{"formula": "La3AgAl3", "sg": "C2/m, monoclinic", "xc": "r²SCAN", "width of the photon-energy range with hyperbolic dispersion [eV]": 0.00, "average interband ε₂ between 800 and 2500 nm": 42}
{"formula": "Mg2Ga9Sn", "sg": "P4/mmm, tetragonal", "xc": "r²SCAN", "width of the photon-energy range with hyperbolic dispersion [eV]": 0.00, "average interband ε₂ between 800 and 2500 nm": 119}